O1 V1 in No. 194
functional: harmonic phonons (r2SCAN, with PBE+U's Born charges)
frequency of the most unstable phonon mode from r2SCAN (negative, or 0 if all modes are stable): 0 cm⁻¹
max. phonon freq. (r2SCAN): 624 cm⁻¹
r2SCAN phonon frequency averaged over all modes: 355 cm⁻¹
upper edge divided by lower edge of the lowest-frequency gap in the r2SCAN phonon spectrum (set to 1 without a gap): 1.18
r2SCAN ZPE: 66.0 meV per atom
harmonic vibrational entropy at 298 K from r2SCAN: 33.4 J/(mol K)
experiment: O1 V1 (B1, Fm-3m): standard entropy 38.9 J/(mol K) (298 K)